{"compound": "Sc3Rh4Si4", "space_group": "Immm, orthorhombic", "method": "r²SCAN", "bulk modulus B0 [GPa]": 171}
{"compound": "Na2CO3", "space_group": "C2/m", "system": "electrons", "method": "r2SCAN with spin–orbit coupling", "Seebeck coefficient (1e+18 cm⁻³ doping, 300 K) [μV/K]": -431, "Seebeck coefficient (1e+19 cm⁻³ doping, 300 K) [μV/K]": -238, "Seebeck coefficient (1e+20 cm⁻³ doping, 300 K) [μV/K]": -82}
{"compound": "HfIr3Zn2", "space_group": "Cmmm, orthorhombic", "method": "r²SCAN", "imaginary dielectric function ε2 (interband only) at 0.5 eV": 27, "imaginary dielectric function ε2 (interband only) at 0.75 eV": 25, "imaginary dielectric function ε2 (interband only) at 1 eV": 23, "imaginary dielectric function ε2 (interband only) at 1.25 eV": 23, "imaginary dielectric function ε2 (interband only) at 1.5 eV": 22, "imaginary dielectric function ε2 (interband only) at 2 eV": 17}
{"compound": "Ir2NiCu2Al5", "space_group": "Cm, monoclinic", "system": "+3% (010) biaxial strain, out-of-plane dimension fixed", "method": "r²SCAN", "average nearest-neighbor distance [Å]": 2.499, "minimum first-shell coordination distance d_min of Cu [Å]": 2.549, "longest Cu bond length in the first coordination shell [Å]": 2.888}
{"compound": "BaCa5Zn6", "space_group": "Cmmm, orthorhombic", "method": "r²SCAN", "bulk modulus B0 [GPa]": 33}
{"compound": "BaAu6Si", "space_group": "R-3m", "method": "r²SCAN", "electron occupation of the 5p subshell per barium atom": 6.0, "normalized first moment of the occupied Ba 5p projected density of states about EF [eV]": -13.61, "electron occupation of the 5d subshell per gold atom": 9.7, "normalized first moment of the occupied Au 5d projected density of states about EF [eV]": -4.38, "electron occupation of the 3p subshell per silicon atom": 3.1, "normalized first moment of the occupied Si 3p projected density of states about EF [eV]": -4.24}
{"compound": "Ba2Pt6InGa", "space_group": "R-3m", "method": "r²SCAN", "CIE L*": 76, "CIELAB a* (+ red, − green)": 1, "b*": -2, "colour coordinate C* (CIELAB)": 2}
{"compound": "Ba2BO3Br", "space_group": "P-3m1, trigonal", "method": "TM", "V/N [Å3/atom]": 21}
{"compound": "CdFe2F6", "space_group": "P42/mnm, tetragonal", "method": "r2SCAN+U", "shear elastic modulus [GPa]": 29, "Young's modulus E [GPa]": 78}
{"compound": "PtAg2", "space_group": "Immm", "system": "(031) surface, slab: large", "method": "RPBE", "RPBE adsorption energy of OOH [eV]": 4.07}
{"compound": "fcc Pt", "system": "migration of the Ni_Pt–Va_Pt pair", "method": "r²SCAN", "3D migration barrier [eV]": 1.09, "highest saddle-point energy for solute jumps [eV]": 0.89, "activation energy of the diffusion coefficient [eV]": 1.67, "vacancy formation energy [eV]": 0.58, "solute-vacancy binding energy (positive = attractive) [eV]": 0.00, "experimental value": "Pt (Fm-3m): activation energy of diffusion 43.1 kcal/mol (for Ni)"}
{"compound": "SrPdVO5", "space_group": "P-1, triclinic", "method": "r²SCAN", "electron mass 6° off the c-axis [mₑ]": 6.8, "conduction-band effective mass at 7° from [1−10] [mₑ]": 39}
{"compound": "La2NiAlO6", "space_group": "R-3, rhombohedral", "system": "AFM stacking of FM (10-10) layers", "method": "r²SCAN", "density ρ [g/cc]": 6.835, "average nearest-neighbor distance [Å]": 1.995}
{"compound": "LaTiO2N", "space_group": "I212121", "system": "gap: HSE06, wavelength: 589, thickness: 500", "method": "an independent-particle absorption spectrum (r2SCAN, shifted to HSE06's gap)", "calculated energy of the absorption threshold above the fundamental gap [eV]": 0.03, "real refractive index (589 nm)": 2.94, "Δn at 589 nm": 0.722}
{"compound": "In6Ga5Sn", "space_group": "C2/m, monoclinic", "method": "r²SCAN", "main component Vzz of the EFG tensor at Sn [×10²¹ V/m²]": -11.3, "electric field gradient asymmetry η at the tin nucleus": 0.51}
{"compound": "TlCrPuO6", "space_group": "P-31c, trigonal", "method": "r2SCAN+U", "main component Vzz of the EFG tensor at O [×10²¹ V/m²]": -6.26, "electric field gradient asymmetry η at the oxygen nucleus": 0.53, "magnitude of e²qQ/h at the O site [MHz]": 3.88, "highest-frequency O NQR line [MHz]": 1.11}